Computed values

| compound | space group | method | magnetisation [T] | spin polarisation at Fermi level [%] |
|---|---|---|---|---|
| Pt2CoFe | Pmm2, #25 | DFT (r2SCAN) | 1.29 | -43 |